{"formula": "Er3Zn4Si4", "sg": "C2/m", "xc": "PBEsol", "unit-cell volume (22 atoms) [Å³]": 396.2}
{"formula": "SiSeS", "sg": "P2_1/c", "xc": "vdW-DF-cx", "unit cell volume (Z = 4) [Å³]": 295.4, "volume per atom [Å³]": 24.62}
{"formula": "GaAl3As4", "sg": "P-4m2", "xc": "PET-OMAD-S (machine-learned potential)", "volume of the unit cell [Å³]": 182.9, "number of formula units Z": 1}
{"formula": "LiTiTe2", "sg": "P-3m1", "xc": "r²SCAN+rVV10", "volume of the unit cell (4 atoms) [Å³]": 93.76}
{"formula": "VTa2", "sg": "I4/mmm", "xc": "r²SCAN+SOC", "volume of the unit cell [Å³]": 98.82, "number of atoms in the cell": 6}
{"formula": "C3H6O2", "sg": "Pnma", "xc": "r²SCAN+rVV10", "unit cell volume [Å³]": 356.4, "number of atoms in the cell": 44}
{"formula": "BaGa2SnS6", "sg": "P1", "xc": "r²SCAN+rVV10", "volume of the unit cell [Å³]": 241.5, "number of atoms in the cell": 10}
{"formula": "ZrTaAlC", "sg": "P6_3mc", "xc": "PBEsol", "unit cell volume (Z = 2) [Å³]": 123.0}
{"formula": "Rb3Ag", "sg": "P-3", "xc": "r2SCAN", "unit cell volume (Z = 9) [Å³]": 2629}
{"formula": "ZnAs2", "sg": "Pna2_1", "xc": "r2SCAN", "cell volume V (12 atoms) [Å³]": 279.8}
{"formula": "C4H8N10O8", "sg": "P-1", "xc": "r²SCAN+D3(BJ)", "cell volume V [Å³]": 283.8, "number of atoms in the cell": 30, "volume per atom [Å³]": 9.461}
{"formula": "B1 PbSe", "xc": "r2SCAN", "unit cell volume [Å³]": 235.8, "number of atoms in the cell": 8, "volume per atom [Å³]": 29.47}